1. Fe6RhPt (space group P4/mmm): DFT-r2SCAN ε″ (interband, 0.5 eV) 91, ε″ (interband, 0.75 eV) 49, ε″ (interband, 1 eV) 29, ε″ (interband, 1.25 eV) 25, ε″ (interband, 1.5 eV) 22, ε″ (interband, 2 eV) 20